SrLa2Sc2O7 (I4/mmm) was studied in QSGW, where its theoretical band gap equals 6.6 eV.
TiNiRhCu (F-43m) was studied in DFT (r2SCAN), where its elastic constant (C11) equals 202 GPa, its elastic constant (C12) equals 204 GPa and its elastic constant (C44) equals 99.8 GPa.
Within HSE06 + SOC, holes in Nb2S9 (P-1) is found to have a Seebeck coefficient at 300 K (doping 1e+18 per cm³) of 623 μV/K, a Seebeck coefficient at 300 K (doping 1e+19 per cm³) of 425 μV/K, a Seebeck coefficient at 300 K (doping 1e+20 per cm³) of 233 μV/K and a Seebeck coefficient at 300 K (doping 1e+21 per cm³) of 59 μV/K.
Within DFT (r2SCAN), YMg7Ni5 (Imm2) is found to have a width of hyperbolic range of 0.00 eV and a mean interband ε2 from 800 to 2500 nm of 42.
Within DFT (r2SCAN), In2Al4N3Sb3 (Cm) (on the lattice of In2Al4N3As3) is found to have a theoretical band gap of 0.0 eV.
MgSb2Te4 (R-3m) was studied in HSE06 + SOC, where its undoped conductivity over relaxation time (a, 300 K) equals 8e-05 ×10¹⁸ per Ω m s, its undoped conductivity over relaxation time (a, 600 K) equals 0.027 ×10¹⁸ per Ω m s, its undoped conductivity over relaxation time (a, 900 K) equals 0.27 ×10¹⁸ per Ω m s, its undoped conductivity over relaxation time (c, 300 K) equals 2.8e-05 ×10¹⁸ per Ω m s, its undoped conductivity over relaxation time (c, 600 K) equals 0.0095 ×10¹⁸ per Ω m s and its undoped conductivity over relaxation time (c, 900 K) equals 0.11 ×10¹⁸ per Ω m s.
Ni3AuN (Cmmm) was studied in DFT (r2SCAN), where its states at the Fermi level equals 0.68 per eV per atom.
FeNiCl6 (P-31m) was studied in rev-vdW-DF2 (remark: doubtful), where its formation energy equals -0.7 eV/atom.